At the r²SCAN+rVV10 level, SnY4Te2Se in No. 10 shows an elastic constant (C11) of 118 GPa, an elastic constant (C12) of 34.5 GPa, an elastic constant (C13) of 49.6 GPa, an elastic constant (C22) of 116 GPa, an elastic constant (C23) of 49.6 GPa and an elastic constant (C33) of 101 GPa. According to r²SCAN+rVV10, PtMnTe4 in No. 12 has an elastic constant (C44) of 41.8 GPa, an elastic constant (C55) of 27.9 GPa, an elastic constant (C66) of 14.8 GPa, an elastic constant (C15) of -23.3 GPa, an elastic constant (C25) of 3.7 GPa and an elastic constant (C35) of -15.1 GPa. At the DFT (r2SCAN) level, WTiAs4 in No. 8 shows an elastic constant (C44) of 121 GPa, an elastic constant (C55) of 95.5 GPa, an elastic constant (C66) of 89.4 GPa, an elastic constant (C15) of 3.9 GPa, an elastic constant (C25) of 15.5 GPa and an elastic constant (C35) of -10.0 GPa. At the DFT (r2SCAN) level, Mo2VTa in No. 123 shows an elastic constant (C11) of 388 GPa, an elastic constant (C12) of 159 GPa, an elastic constant (C13) of 161 GPa, an elastic constant (C33) of 391 GPa, an elastic constant (C44) of 45.2 GPa and an elastic constant (C66) of 49.1 GPa. At the DFT (r2SCAN) level, Ga6Cu4La in No. 187 shows an elastic constant (C11) of 144 GPa, an elastic constant (C12) of 81.6 GPa, an elastic constant (C13) of 69.3 GPa, an elastic constant (C33) of 160 GPa and an elastic constant (C44) of 49.2 GPa. At the DFT (r2SCAN) level, GaPd4Y5 in No. 123 shows an elastic constant (C11) of 138 GPa, an elastic constant (C12) of 66.4 GPa, an elastic constant (C13) of 66.4 GPa, an elastic constant (C33) of 140 GPa, an elastic constant (C44) of 33.1 GPa and an elastic constant (C66) of 34.4 GPa. According to DFT (r2SCAN), LaPdGe2 in Cmcm has an elastic constant (C11) of 137 GPa, an elastic constant (C12) of 77.8 GPa, an elastic constant (C13) of 56.0 GPa, an elastic constant (C22) of 158 GPa, an elastic constant (C23) of 81.0 GPa and an elastic constant (C33) of 155 GPa. According to r²SCAN+rVV10, C8H20S2Si2 in P-1 has an elastic constant (C11) of 14.9 GPa, an elastic constant (C12) of 3.3 GPa, an elastic constant (C13) of 4.6 GPa, an elastic constant (C22) of 17.0 GPa, an elastic constant (C23) of 10.0 GPa and an elastic constant (C33) of 14.1 GPa. According to r²SCAN+rVV10, MgBa2As2 in No. 72 has an elastic constant (C11) of 57.8 GPa, an elastic constant (C12) of 35.6 GPa, an elastic constant (C13) of 27.1 GPa, an elastic constant (C22) of 78.4 GPa, an elastic constant (C23) of 16.8 GPa and an elastic constant (C33) of 78.7 GPa. At the DFT (r2SCAN) level, Ca2PdGe2 in C2/m shows an elastic constant (C11) of 108 GPa, an elastic constant (C12) of 44.2 GPa, an elastic constant (C13) of 46.1 GPa, an elastic constant (C22) of 132 GPa, an elastic constant (C23) of 40.7 GPa and an elastic constant (C33) of 115 GPa. According to r²SCAN+rVV10, C5H5BF3NO in No. 2 has an elastic constant (C11) of 21.6 GPa, an elastic constant (C12) of 15.8 GPa, an elastic constant (C13) of 6.5 GPa, an elastic constant (C22) of 26.5 GPa, an elastic constant (C23) of 6.8 GPa and an elastic constant (C33) of 29.8 GPa. According to DFT (r2SCAN), La4ScMg3 in P4/mmm has an elastic constant (C11) of 49.5 GPa, an elastic constant (C12) of 26.7 GPa, an elastic constant (C13) of 29.0 GPa, an elastic constant (C33) of 44.5 GPa, an elastic constant (C44) of 34.0 GPa and an elastic constant (C66) of 37.3 GPa. At the DFT (r2SCAN) level, AlCu6Sr in No. 71 shows an elastic constant (C11) of 180 GPa, an elastic constant (C12) of 46.2 GPa, an elastic constant (C13) of 70.4 GPa, an elastic constant (C22) of 62.3 GPa, an elastic constant (C23) of 75.6 GPa and an elastic constant (C33) of 134 GPa. According to DFT (r2SCAN), Be2GeSiAs4 in No. 82 has an elastic constant (C16) of 0.3 GPa. According to DFT (r2SCAN), ferroelectric Sn2P2S6 has an elastic constant (C46) of 0.7 GPa. According to DFT (r2SCAN), Ga2ZnRh4Sc in No. 123 has an elastic constant (C11) of 316 GPa, an elastic constant (C12) of 121 GPa, an elastic constant (C13) of 141 GPa, an elastic constant (C33) of 304 GPa, an elastic constant (C44) of 93.8 GPa and an elastic constant (C66) of 87.0 GPa. According to DFT (r2SCAN), WPt2Au in P4/mmm has an elastic constant (C11) of 394 GPa, an elastic constant (C12) of 144 GPa, an elastic constant (C13) of 180 GPa, an elastic constant (C33) of 303 GPa, an elastic constant (C44) of 64.1 GPa and an elastic constant (C66) of 68.6 GPa. According to DFT (r2SCAN), AgPd2Fe in No. 123 has an elastic constant (C11) of 215 GPa, an elastic constant (C12) of 100 GPa, an elastic constant (C13) of 136 GPa, an elastic constant (C33) of 178 GPa, an elastic constant (C44) of 75.3 GPa and an elastic constant (C66) of 50.7 GPa. According to DFT (r2SCAN), Dy2CoGe2 in C2/m has an elastic constant (C11) of 169 GPa, an elastic constant (C12) of 65.0 GPa, an elastic constant (C13) of 44.7 GPa, an elastic constant (C22) of 189 GPa, an elastic constant (C23) of 56.7 GPa and an elastic constant (C33) of 182 GPa. At the r²SCAN+rVV10 level, InYBa2Te5 in No. 36 shows an elastic constant (C11) of 69.9 GPa, an elastic constant (C12) of 18.2 GPa, an elastic constant (C13) of 26.9 GPa, an elastic constant (C22) of 46.3 GPa, an elastic constant (C23) of 22.3 GPa and an elastic constant (C33) of 48.3 GPa. According to DFT (r2SCAN), beta-YbLaS3 has an elastic constant (C44) of 30.2 GPa, an elastic constant (C55) of 30.7 GPa and an elastic constant (C66) of 37.9 GPa. At the r²SCAN+U level, Cs2MnSO4F3 in No. 14 shows an elastic constant (C44) of 12.8 GPa, an elastic constant (C55) of 9.4 GPa, an elastic constant (C66) of 12.6 GPa, an elastic constant (C15) of 0.4 GPa, an elastic constant (C25) of 0.2 GPa and an elastic constant (C35) of 0.5 GPa. At the DFT (r2SCAN) level, AgMgCa3 in No. 11 shows an elastic constant (C44) of 17.0 GPa, an elastic constant (C55) of 10.4 GPa, an elastic constant (C66) of 21.1 GPa, an elastic constant (C15) of -2.6 GPa, an elastic constant (C25) of 2.1 GPa and an elastic constant (C35) of 2.3 GPa. At the DFT (r2SCAN) level, Y2Pt5B in Cm shows an elastic constant (C11) of 209 GPa, an elastic constant (C12) of 111 GPa, an elastic constant (C13) of 122 GPa, an elastic constant (C22) of 263 GPa, an elastic constant (C23) of 122 GPa and an elastic constant (C33) of 219 GPa.